Computed values

Within r²SCAN+rVV10, Fr₂SbH (I4mm, #107) is found to have a signed distance to the hull of all other phases (positive above) of -3 meV/atom.
Within DFT (r2SCAN), iron rhodium (P4/nmm, #129) is found to have a signed distance to the hull of all other phases (positive above) of 37 meV/atom and a Fermi-level density of states of 0.60 per eV per atom.
MoV₂Sr₃Ge₃ (Pmma, #51) was studied in DFT (r2SCAN), where its signed distance to the hull of all other phases (positive above) equals 64 meV/atom and its Fermi-level density of states equals 0.47 per eV per atom.
Within r²SCAN+rVV10, TlCu3In6SiTe13 (P1) is found to have a signed distance to the hull of all other phases (positive above) of 41 meV/atom and an E_coh of 3.14 eV per atom.
ordered PbZr₀.₅Ti₀.₅O₃ (R3m, #160) was studied in hybrid DFT (HSE06) (remark: with spin-orbit coupling), where its signed distance to the hull of all other phases (positive above) equals 53 meV/atom.
Dy₅MoB₆O₁₈ (P-3, #147) was studied in DFT (r2SCAN), where its signed distance to the hull of all other phases (positive above) equals 54 meV/atom.
PdRhBa₂ (P-3m1, #164) was studied in DFT (r2SCAN), where its signed distance to the hull of all other phases (positive above) equals 42 meV/atom and its Fermi-level density of states equals 0.31 per eV per atom.
Mo₂HgTe₄ (P-3m1, #164) was studied in r²SCAN+rVV10, where its signed distance to the hull of all other phases (positive above) equals 11 meV/atom.